Calculated properties

Task: estimate the r²SCAN+U result for BiCu6O8 [Fm-3m].
Answer: electric field gradient V_zz at Cu -3.87 ×10²¹ V/m², (V_xx − V_yy)/V_zz at the Cu site 0.13, unsigned quadrupole coupling constant (QCC) of Cu 20.6 MHz, frequency of the uppermost Cu NQR line 10.3 MHz, electric field gradient V_zz at O -4.63 ×10²¹ V/m² and (V_xx − V_yy)/V_zz at the O site 0.29

Q: What does r²SCAN+rVV10 give for Y4RuTe3 [Cmmm]?
A: The electric field gradient V_zz at Ru is 19.6 ×10²¹ V/m², the (V_xx − V_yy)/V_zz at the Ru site is 0.29, the unsigned quadrupole coupling constant (QCC) of Ru is 219 MHz and the frequency of the uppermost Ru NQR line is 64.5 MHz.

Task: estimate the r2SCAN meta-GGA result for hexagonal WCa3N3 [P63/m].
Answer: electric field gradient V_zz at Ca 3.21 ×10²¹ V/m², (V_xx − V_yy)/V_zz at the Ca site 0.38, unsigned quadrupole coupling constant (QCC) of Ca 3.17 MHz, frequency of the uppermost Ca NQR line 0.669 MHz, electric field gradient V_zz at W 70.7 ×10²¹ V/m² and (V_xx − V_yy)/V_zz at the W site 0.00

Q: What does r2SCAN meta-GGA give for tetragonal TiScO [P4/nmm]?
A: The electric field gradient V_zz at Sc is -3.57 ×10²¹ V/m², the (V_xx − V_yy)/V_zz at the Sc site is 0.31, the unsigned quadrupole coupling constant (QCC) of Sc is 19.0 MHz, the frequency of the uppermost Sc NQR line is 4.03 MHz, the electric field gradient V_zz at Ti is 2.68 ×10²¹ V/m² and the (V_xx − V_yy)/V_zz at the Ti site is 0.26.

Task: estimate the r²SCAN+rVV10 result for C13H11NSSe [P-1].
Answer: electric field gradient V_zz at S -22.6 ×10²¹ V/m², (V_xx − V_yy)/V_zz at the S site 0.80, unsigned quadrupole coupling constant (QCC) of S 37.9 MHz and frequency of the uppermost S NQR line 20.9 MHz

Task: estimate the r²SCAN+rVV10 result for monoclinic Os2NBr8 [C2/m].
Answer: electric field gradient V_zz at N -5.73 ×10²¹ V/m², (V_xx − V_yy)/V_zz at the N site 0.09, unsigned quadrupole coupling constant (QCC) of N 2.83 MHz and frequency of the uppermost N NQR line 2.19 MHz

Task: estimate the r²SCAN+rVV10 result for Ba3TeO4Br2 [Amm2].
Answer: electric field gradient V_zz at Te -40.1 ×10²¹ V/m², (V_xx − V_yy)/V_zz at the Te site 0.00, electric field gradient V_zz at O 9.90 ×10²¹ V/m², (V_xx − V_yy)/V_zz at the O site 0.45, unsigned quadrupole coupling constant (QCC) of O 6.13 MHz and frequency of the uppermost O NQR line 1.77 MHz

Q: What does r²SCAN+rVV10 give for Rb8PaO6 [R-3]?
A: The electric field gradient V_zz at O is 0.59 ×10²¹ V/m², the (V_xx − V_yy)/V_zz at the O site is 0.02, the unsigned quadrupole coupling constant (QCC) of O is 0.365 MHz and the frequency of the uppermost O NQR line is 0.109 MHz.

Q: What does r2SCAN meta-GGA give for tetragonal Ga2InZn [P4/mmm]?
A: The electric field gradient V_zz at Zn is -0.34 ×10²¹ V/m², the (V_xx − V_yy)/V_zz at the Zn site is 0.00, the unsigned quadrupole coupling constant (QCC) of Zn is 0.996 MHz, the frequency of the uppermost Zn NQR line is 0.299 MHz, the electric field gradient V_zz at In is 5.52 ×10²¹ V/m² and the (V_xx − V_yy)/V_zz at the In site is 0.00.

Task: estimate the r²SCAN+rVV10 result for triclinic C12H16N6O20Zn [P-1].
Answer: electric field gradient V_zz at Zn -3.62 ×10²¹ V/m², (V_xx − V_yy)/V_zz at the Zn site 0.58, unsigned quadrupole coupling constant (QCC) of Zn 10.7 MHz and frequency of the uppermost Zn NQR line 3.02 MHz

Task: estimate the r2SCAN meta-GGA result for tetragonal AgCu3La2As4 [P-4m2].
Answer: electric field gradient V_zz at La 0.72 ×10²¹ V/m², (V_xx − V_yy)/V_zz at the La site 0.08, unsigned quadrupole coupling constant (QCC) of La 3.59 MHz, frequency of the uppermost La NQR line 0.770 MHz, electric field gradient V_zz at Ag -0.32 ×10²¹ V/m² and (V_xx − V_yy)/V_zz at the Ag site 0.00

Q: What does r2SCAN meta-GGA give for Hf2Ti [Pnma]?
A: The electric field gradient V_zz at Ti is 2.39 ×10²¹ V/m², the (V_xx − V_yy)/V_zz at the Ti site is 0.30, the unsigned quadrupole coupling constant (QCC) of Ti is 14.3 MHz and the frequency of the uppermost Ti NQR line is 3.03 MHz.

Task: estimate the r²SCAN+rVV10 result for orthorhombic Bi2Ga2La5 [Cmce].
Answer: electric field gradient V_zz at Ga 4.96 ×10²¹ V/m², (V_xx − V_yy)/V_zz at the Ga site 0.14, unsigned quadrupole coupling constant (QCC) of Ga 20.5 MHz, frequency of the uppermost Ga NQR line 10.3 MHz, electric field gradient V_zz at Bi 10.8 ×10²¹ V/m² and (V_xx − V_yy)/V_zz at the Bi site 0.57

Task: estimate the r²SCAN+U+rVV10 result for trigonal NiCu2Tl3Br9 [P-3m1].
Answer: electric field gradient V_zz at Cu 0.09 ×10²¹ V/m², (V_xx − V_yy)/V_zz at the Cu site 0.00, unsigned quadrupole coupling constant (QCC) of Cu 0.485 MHz, frequency of the uppermost Cu NQR line 0.243 MHz and electric field gradient V_zz at Ni 0.01 ×10²¹ V/m²

Q: What does r2SCAN meta-GGA give for tetragonal AlVRh2 [I4/mmm]?
A: The electric field gradient V_zz at Al is 0.11 ×10²¹ V/m², the (V_xx − V_yy)/V_zz at the Al site is 0.00, the unsigned quadrupole coupling constant (QCC) of Al is 0.405 MHz and the frequency of the uppermost Al NQR line is 0.121 MHz.

Q: What does r²SCAN+U give for cubic Mn4Na3F12 [Im-3]?
A: The electric field gradient V_zz at Na is 1.90 ×10²¹ V/m², the (V_xx − V_yy)/V_zz at the Na site is 0.27, the unsigned quadrupole coupling constant (QCC) of Na is 4.77 MHz, the frequency of the uppermost Na NQR line is 2.41 MHz, the electric field gradient V_zz at Mn is 1.22 ×10²¹ V/m² and the (V_xx − V_yy)/V_zz at the Mn site is 0.00.

Q: What does r2SCAN meta-GGA give for FeSb3 [Im-3]?
A: The electric field gradient V_zz at Fe is 6.41 ×10²¹ V/m², the (V_xx − V_yy)/V_zz at the Fe site is 0.00, the electric field gradient V_zz at Sb is -18.6 ×10²¹ V/m², the (V_xx − V_yy)/V_zz at the Sb site is 0.66, the unsigned quadrupole coupling constant (QCC) of Sb is 244 MHz and the frequency of the uppermost Sb NQR line is 68.4 MHz.

Q: What does r2SCAN meta-GGA give for trigonal Al2GaNi6 [P-3m1]?
A: The electric field gradient V_zz at Ga is 0.10 ×10²¹ V/m², the (V_xx − V_yy)/V_zz at the Ga site is 0.00, the unsigned quadrupole coupling constant (QCC) of Ga is 0.433 MHz, the frequency of the uppermost Ga NQR line is 0.216 MHz and the electric field gradient V_zz at Al is 0.04 ×10²¹ V/m².

Task: estimate the r²SCAN+rVV10 result for tetragonal In2Cs3I5Br2 [I4/mmm].
Answer: electric field gradient V_zz at In 1.31 ×10²¹ V/m², (V_xx − V_yy)/V_zz at the In site 0.00, unsigned quadrupole coupling constant (QCC) of In 24.4 MHz, frequency of the uppermost In NQR line 4.06 MHz, electric field gradient V_zz at Br 15.5 ×10²¹ V/m² and (V_xx − V_yy)/V_zz at the Br site 0.00

Q: What does r2SCAN meta-GGA give for orthorhombic Ru2FeV3 [Cmmm]?
A: The electric field gradient V_zz at Fe is -0.77 ×10²¹ V/m² and the (V_xx − V_yy)/V_zz at the Fe site is 0.28.

Task: estimate the r2SCAN meta-GGA result for tetragonal AgTeOF3 [P42/n].
Answer: electric field gradient V_zz at Te -55.6 ×10²¹ V/m², (V_xx − V_yy)/V_zz at the Te site 0.21, electric field gradient V_zz at O 10.1 ×10²¹ V/m², (V_xx − V_yy)/V_zz at the O site 0.98, unsigned quadrupole coupling constant (QCC) of O 6.24 MHz and frequency of the uppermost O NQR line 1.66 MHz

Q: What does r²SCAN+U give for triclinic MgCo2P2O8F2 [P-1]?
A: The electric field gradient V_zz at F is 8.42 ×10²¹ V/m² and the (V_xx − V_yy)/V_zz at the F site is 0.83.

Task: estimate the r2SCAN meta-GGA result for orthorhombic CsGeON [Pca21].
Answer: electric field gradient V_zz at Cs 10.4 ×10²¹ V/m², (V_xx − V_yy)/V_zz at the Cs site 0.80, unsigned quadrupole coupling constant (QCC) of Cs 0.861 MHz, frequency of the uppermost Cs NQR line 0.172 MHz, electric field gradient V_zz at Ge -5.82 ×10²¹ V/m² and (V_xx − V_yy)/V_zz at the Ge site 0.45

Q: What does r2SCAN meta-GGA give for CaMgGe2O6 [C2/c]?
A: The electric field gradient V_zz at Ca is 3.18 ×10²¹ V/m², the (V_xx − V_yy)/V_zz at the Ca site is 0.62, the unsigned quadrupole coupling constant (QCC) of Ca is 3.13 MHz, the frequency of the uppermost Ca NQR line is 0.645 MHz, the electric field gradient V_zz at Mg is -0.164 ×10²¹ V/m² and the (V_xx − V_yy)/V_zz at the Mg site is 0.68.

Q: What does r²SCAN+rVV10 give for monoclinic AcCeRb2Te4 [P2/m]?
A: The electric field gradient V_zz at Ac is 5.89 ×10²¹ V/m² and the (V_xx − V_yy)/V_zz at the Ac site is 0.41.

Task: estimate the r²SCAN+rVV10 result for Fr2KScI6 [Fm-3m].
Answer: electric field gradient V_zz at Fr 0.00 ×10²¹ V/m², electric field gradient V_zz at K 0.00 ×10²¹ V/m², electric field gradient V_zz at Sc 0.00 ×10²¹ V/m², electric field gradient V_zz at I 17.3 ×10²¹ V/m², (V_xx − V_yy)/V_zz at the I site 0.00 and unsigned quadrupole coupling constant (QCC) of I 288 MHz

Task: estimate the r²SCAN+rVV10 result for triclinic C15H15N3OS [P-1].
Answer: electric field gradient V_zz at O 13.8 ×10²¹ V/m², (V_xx − V_yy)/V_zz at the O site 0.58, unsigned quadrupole coupling constant (QCC) of O 8.54 MHz, frequency of the uppermost O NQR line 2.42 MHz, electric field gradient V_zz at S 21.5 ×10²¹ V/m² and (V_xx − V_yy)/V_zz at the S site 0.65

Task: estimate the r2SCAN meta-GGA result for orthorhombic InPd5Sc6 [Immm].
Answer: electric field gradient V_zz at In -2.38 ×10²¹ V/m², (V_xx − V_yy)/V_zz at the In site 0.08, unsigned quadrupole coupling constant (QCC) of In 44.4 MHz and frequency of the uppermost In NQR line 7.39 MHz

Task: estimate the r²SCAN+rVV10 result for tetragonal SnBaNa2Te4 [I-42m].
Answer: electric field gradient V_zz at Na -0.52 ×10²¹ V/m², (V_xx − V_yy)/V_zz at the Na site 0.31, unsigned quadrupole coupling constant (QCC) of Na 1.30 MHz, frequency of the uppermost Na NQR line 0.662 MHz, electric field gradient V_zz at Ba -3.70 ×10²¹ V/m² and (V_xx − V_yy)/V_zz at the Ba site 0.00

Q: What does r2SCAN meta-GGA give for rhombohedral ZnMg2Ca2 [R-3m]?
A: The electric field gradient V_zz at Ca is 0.97 ×10²¹ V/m², the (V_xx − V_yy)/V_zz at the Ca site is 0.00, the unsigned quadrupole coupling constant (QCC) of Ca is 0.961 MHz, the frequency of the uppermost Ca NQR line is 0.206 MHz, the electric field gradient V_zz at Mg is 0.23 ×10²¹ V/m² and the (V_xx − V_yy)/V_zz at the Mg site is 0.00.

Q: What does r2SCAN meta-GGA give for monoclinic Ca4Ni3C3N2 [C2/m]?
A: The electric field gradient V_zz at N is 1.84 ×10²¹ V/m², the (V_xx − V_yy)/V_zz at the N site is 0.48, the unsigned quadrupole coupling constant (QCC) of N is 0.909 MHz and the frequency of the uppermost N NQR line is 0.791 MHz.

Task: estimate the r2SCAN meta-GGA result for Sc3Pd4Sn4 [Immm].
Answer: electric field gradient V_zz at Pd -3.21 ×10²¹ V/m², (V_xx − V_yy)/V_zz at the Pd site 0.09, unsigned quadrupole coupling constant (QCC) of Pd 51.3 MHz and frequency of the uppermost Pd NQR line 15.4 MHz